formula	symmetry	method	remark	result
Cr₂TbLiO₈	P-4n2, tetragonal	HSE06	4f levels left out	theoretical band gap 3.86 eV
TaHfGd₂N₄	P2/m, monoclinic	PBE	-	volume 12.9 Å³/atom
AlIr₄RhSc₂B₂	P4/mbm, tetragonal	r2SCAN	-	density 12.73 g/cm³; energy above competing phases -4 meV/atom; cohesive energy 6.81 eV/atom; states at Fermi level 0.15 per eV per atom
TaTi₃C₃O₂	P3m1, trigonal	r2SCAN+rVV10	-	volume 10.8 Å³/atom
Pb₃BaSe₄	Pm-3m, cubic	HSE06	-	theoretical band gap 1.01 eV
GeS	P213	r2SCAN+rVV10	-	lowest optical vibration at Γ 57 cm⁻¹; top vibration frequency 324 cm⁻¹
In₄Ir₄Sc(0001)	P-3m1, trigonal	RPBE	-	adsorption energy of H by RPBE -0.31 eV; adsorption energy of CH3 by RPBE 1.04 eV; adsorption energy of H less that of CH3 by RPBE -1.35 eV
Zr3Pb2H4	I4/mmm	r2SCAN	-	density 8.93 g/cm³; energy above competing phases 92 meV/atom; cohesive energy 3.97 eV/atom; states at Fermi level 0.42 per eV per atom